Ag2 Fe1 O6 Te1 (P2_1/c, no. 14)
functional: r2SCAN+U
size of the spin moment per silver atom with spin-orbit interaction included: 0.24 Bohr magnetons
size of the spin moment per iron atom with spin-orbit interaction included: 3.95 Bohr magnetons
total spin magnetization with SOC: 0.98 μB per formula unit